Computed values

marcasite-type FeSe₂ (100) (Se termination above Fe) was studied in DFT (r2SCAN), where its WF equals 5.4 eV.
The (0001) surface of Pr5Sn3 in P63/mcm (ending in half a plane of Pr over Pr3Sn3) was studied in DFT (r2SCAN), where its WF equals 2.7 eV.
Within DFT (PBEsol), the (001) surface of Ti2Au in I4/mmm (5.6 Å film) is found to have a WF of 4.1 eV.
A (110)-oriented slab of PtTi (approximately 8 Å thick, with Pd on the outermost Pt sites) was studied in hybrid DFT (HSE06), where its WF equals 4.1 eV.
Within r2SCAN+SOC, cubic PdIrLa₂ (110) in #225 (10.1 Å thick film) is found to have a WF of 2.7 eV.
Within DFT (r2SCAN), cubic CdNi₄Tm (110) in #216 (2 Ni termination above TmNi₂Cd) is found to have a WF of 4.1 eV.
Within DFT (r2SCAN), tetragonal ZnAg₄Ca₅ (001) in #123 (Ca termination above Zn) is found to have a WF of 2.9 eV.
hexagonal Al₃PdLa₃Ge₂ (112̄0) in #189 (half a layer of Al termination above Al) was studied in DFT (r2SCAN), where its WF equals 3.4 eV.